DFT results

When Co3Al (space group I4/mmm) is calculated with PET-OMat-S (machine-learned potential), the cell volume is 91.09 Å³ and the number of formula units Z is 2.